Computed values

## ThRu2B2 [Fddd]
r²SCAN results
density: 10.19 g/cm³
decomposition energy (negative if stable): -58 meV/atom
E_coh per atom: 6.82 eV/atom
DOS at the Fermi level: 0.28 per eV per atom

## Ag₃Au₂Cd [P-62m]
r²SCAN results
G-modulus: 29 GPa
elastic modulus (E): 80 GPa

## GdPt2Pb [P63/mmc]
r²SCAN results
heat of formation: -0.82 eV/atom

## FeP₂O₆ [I-42m]
r²SCAN results
remark: the magnetic order is undecided
net magnetic moment μ: 0.44 Bohr magnetons per atom

## orthorhombic Ag₂CrO₄
r²SCAN results
heat of formation: -1.18 eV/atom
experimental value: formation enthalpy -731.74 kJ/mol (298 K)

## Na4Si5O12 [Ima2], gap: HSE06, wavelength: 250, thickness: 500
r2SCAN+rVV10 with independent particles and HSE06's gap results
spread in the absorption edge across light polarizations: 0.09 eV
optical absorption coefficient α at 250 nm: 0.00 per μm
photovoltaic efficiency limit for an absorber thickness of 500 nm: 0.0 %
IPA optical dielectric constant: 2.22
Abbe number: 76.2

## Al₃Cu₂ [P-3m1]
WC results
near-Fermi-level density of states (DOS, window half-width ≈ 0.2 eV): 0.260 states/eV per atom

## Nb2CSi [P-6m2]
GGA-PBEsol results
density: 6.893 g/cm³
mean distance to the closest neighbouring atom: 2.354 Å
length of lattice vector a: 2.998 Å
length of lattice vector c: 6.992 Å
average of the 3 shortest interatomic distances from the Nb site: 2.237 Å